Computed values

Calculations on Ca2Pd6Ga(001) surface [#12] (11.7 Å film) with r2SCAN yield an avg. NN distance r_NN of 2.592 Å, a slab thickness between the outermost nuclei of 9.613 Å and a shortest interatomic distance d_min of 2.462 Å. Calculations on Ni3Se2 [#63] (on the lattice of Ni3S2) with r2SCAN yield an avg. NN distance r_NN of 2.302 Å and an average distance from the Se site to the atoms in its nearest-neighbour shell of 2.356 Å. With HSE06, we obtain for Ba3SiI2(010) surface [#70] (3.5 Å film) an avg. NN distance r_NN of 3.251 Å, a slab thickness between the outermost nuclei of 0.006 Å and a shortest interatomic distance d_min of 3.025 Å. With r2SCAN, we obtain for Zr2WAl [#123] (on the lattice of Ti2WAl) an avg. NN distance r_NN of 2.754 Å and a ⟨d⟩ from the Zr site to its 14 NNs of 2.942 Å.